Computed values

- Y2CuGe4O12 (P-1): r2SCAN+U Weiss constant θ -0.75 K